{"formula": "Sr2ZnGe2O7", "sg": "P-421m", "case": "holes", "xc": "r2SCAN + spin-orbit coupling", "remark": "The holes are so heavy that they may hop rather than move in bands, which the calculation assumes", "max. power factor/τ (T = 600 K) [×10¹⁰ W/(m K² s)]": 12, "max. power factor/τ (T = 900 K) [×10¹⁰ W/(m K² s)]": 13}
{"formula": "Ag1 La5 S8", "sg": "I-4, #82", "xc": "r²SCAN", "ΔH_f [eV atom⁻¹]": -2.24}
{"formula": "Ir1 Mo2 Ni1", "sg": "P4/mmm, #123", "xc": "PET-OMat-S (machine-learned potential)", "volume per atom [A^3/atom]": 14.1}
{"formula": "MgLu2SiO6", "sg": "I4/m", "xc": "SevenNet-0 (machine-learned potential)", "volume per atom [A^3/atom]": 10.2}
{"formula": "Ag2 La3 Sn4", "sg": "C2/m, #12", "case": "119Sn Mössbauer spectroscopy", "xc": "r²SCAN", "⟨δ⟩ relative to CaSnO3 or SnO2 [mm/s]": 1.83}
{"formula": "Ir2 Si2 Sr1", "sg": "I4/mmm, #139", "case": "NSP calculation", "xc": "r²SCAN", "B_0 [GPa]": 114}
{"formula": "HfSiO4 (hafnium silicate)", "sg": "I41/amd, #141", "case": "missing Hf atom (VHf)", "xc": "r2SCAN with HSE06 band edges", "ZPL of the conduction-band-to-defect transition (initial charge state -3) [eV]": 4.72, "reorganisation energy λ for electron capture by a centre of charge -3 [eV]": 1.41, "average phonon energy for electron capture in charge state -3 [meV]": 81, "Huang–Rhys factor (lower bound) for electron capture in the -3 charge state": 17.5, "classical barrier for nonradiative electron capture in the -3 charge state [eV]": 1.94, "E_em (radiative e⁻ capture, initial charge -3) [eV]": 3.31}
{"formula": "SrAg2", "sg": "Imma", "xc": "r²SCAN", "Drude plasma frequency [eV]": 4.51, "rms band velocity at the Fermi level [×10⁵ m/s]": 7.63, "figure of merit ρ_0λ [×10⁻¹⁶ Ω m²]": 19.0, "plasma frequency along the direction where it is lowest [eV]": 4.07, "maximum Drude plasma frequency [eV]": 4.95, "ρλ along the most favorable axis [×10⁻¹⁶ Ω m²]": 16.1}